Computed values

We ran r2SCAN+rVV10 shifted to the HSE06 gap on orthorhombic K4AuBr3 (Cmmm) and found that its refractive index at 589 nm (along a) is 1.82, its refractive index at 589 nm (along b) is 1.82 and its refractive index at 589 nm (along c) is 1.85.